Computed values

Sr3Pd7Zn2 (R-3m) was studied in r2SCAN, where its density of states at the Fermi level equals 0.37 per eV per atom.

AuAlTe2 (P-1) was studied in r2SCAN+rVV10, where its in-plane electron effective mass equals 0.34 m_e, its density-of-states mass of conduction electrons equals 0.46 m_e, its 300 K effective density of conduction-band states NC equals 7.9e+18 cm^-3, its splitting between the lowest and second-lowest conduction bands equals 0.31 eV, its valence-band hole effective mass equals 0.77 m_e and its effective mass of holes within the layers equals 0.71 m_e.

Ta2AlC MAX phase (No. 194) (external pressure of 5 GPa) was studied in HSE12s+SOC, where its near-Fermi-level density of states (DOS, window half-width ≈ 0.2 eV) equals 0.298 states/eV per atom.

KBaBi (P63/mmc) was studied in r2SCAN+rVV10, where its density-of-states mass of conduction electrons equals 0.15 m_e, its 300 K effective density of conduction-band states NC equals 1.5e+18 cm^-3, its splitting between the lowest and second-lowest conduction bands equals 0.81 eV, its valence-band hole effective mass equals 0.16 m_e, its m*_DOS,h equals 0.21 m_e and its hole effective density of states (Nv) at 300 K equals 2.3e+18 cm^-3.

C12H12O6P2Pb (No. 15) was studied in r2SCAN+rVV10, where its Pb 6s electron count per atom (filled states) equals 1.9, its mean energy of the filled lead 6s states measured from the valence band edge equals -4.37 eV, its Pb 6p electron count per atom (filled states) equals 0.8, its mean energy of the filled lead 6p states measured from the valence band edge equals -3.37 eV, its H 1s electron count per atom (filled states) equals 0.6 and its mean energy of the filled hydrogen 1s states measured from the valence band edge equals -5.21 eV.

Interstitial Ca (Ca_i) in orthorhombic CaGeO3 perovskite was studied in r2SCAN with HSE06 band edges (remark: further charges may be stable), where its (2+/+) level relative to the valence band maximum equals 3.80 eV, its (2+/+) level's depth below the conduction band minimum equals 0.09 eV, its (+/0) level relative to the valence band maximum equals 3.86 eV and its donor ionization energy (+/0) equals 0.02 eV.

Within r2SCAN, Sc2Zn3Sn3 (Pmmm) is found to have a CIELAB lightness L* of 86, a CIE a* of -2, a CIELAB b* of 4 and a CIE 1976 a,b chroma of 5.

Within r2SCAN+rVV10, Mn5Si3-type Ti5Si3(10-11) on rhombohedral Ag3AsSe3(11-20) (remark: this method failed a lab check: work of separation) is found to have a work of separation per unit area of 2.93 J m⁻².

CaAgCuSi2 (No. 22) was studied in r2SCAN+D3(BJ), where its mean atomic volume equals 17.2 Å³ per atom.

Within r2SCAN+rVV10, Rb5BiO4F2 (No. 38) is found to have an energy separation between the two highest valence bands of 0.00 eV.

Within r2SCAN with HSE06 band edges, a Na antisite on the Zn site (Na_Zn) in NaZnPO4 (No. 14) (remark: further charges may be stable) is found to have an acceptor ionization energy (0/−) of 1.93 eV and a (0/−) level's depth below the conduction band minimum of 3.94 eV.

CuAl2-type FeSn2 (T/K = 300) was studied in r2SCAN, where its median mean free path of heat-carrying phonons equals 34 nm, its thermal-conductivity-weighted median phonon group velocity equals 2.4 km s⁻¹ and its median lifetime of heat-carrying phonons equals 13 ps.

Within r2SCAN, NiPtAg2 (No. 99) is found to have a maximum spin moment within an atomic sphere of 0.90 μB.

Within r2SCAN, Ba5SiO4Cl6 (No. 15) is found to have a compression modulus of 37 GPa.

Ca5Ag (No. 62) was studied in r2SCAN, where its formation energy from the elements equals -0.11 eV atom⁻¹.

Ir2TaIn (No. 123) was studied in r2SCAN, where its EFG asymmetry (Ta) equals 0.00, its electric field gradient Vzz at In equals -2.74 ×10²¹ V/m² and its EFG asymmetry (In) equals 0.00.